DFT results

GaI4Li3 (I4/mmm, tetragonal)
functional: DFT (r2SCAN)
unit cell volume: 477.4 Å³
number of atoms in the cell: 16

C12H18Cd2Cl4N6S2 (P-1, triclinic)
functional: HSE06+D3
unit cell volume (Z = 1): 536.2 Å³
volume per atom: 12.19 Å³

Ag2LiSe4Ta (P-42m, tetragonal)
functional: PET-OMat-S (machine-learned potential)
unit cell volume: 246.5 Å³
number of atoms in the cell: 8
volume per atom: 30.82 Å³

SrAu2Ga (R-3m)
functional: DFT (r2SCAN)
unit cell volume (hexagonal axes, Z = 3): 284.5 Å³

Ca4Ga12Ir (Im-3m, cubic)
functional: DFT (r2SCAN)
unit cell volume (Z = 2): 650.4 Å³

Pt5Ta (P4/mmm, tetragonal)
functional: DFT (r2SCAN)
unit cell volume (6 atoms): 94.07 Å³

Co2NiPd3 (P1, triclinic)
functional: DFT (PBEsol)
unit cell volume: 76.44 Å³
number of atoms in the cell: 6

Hf3Sc2Zn (P4/mmm)
functional: r2SCAN+SOC
unit cell volume (Z = 1): 127.9 Å³

Mn3Si2Te6 (P-31c, trigonal)
functional: DFT (r2SCAN)
remark: not the ground state
unit cell volume (Z = 2): 627.0 Å³
volume per atom: 28.50 Å³

Cl2OPd2 (I4_1/amd, tetragonal)
functional: DFT (PBE)
unit cell volume (Z = 4): 417.8 Å³

Pr2AlSb4 (P-4m2)
functional: r2SCAN+rVV10
unit cell volume: 201.0 Å³
number of formula units Z: 1

Na2O3Ti (Imm2, orthorhombic)
functional: PET-MAD-S 1.6 (machine-learned potential)
unit cell volume (Z = 2): 139.8 Å³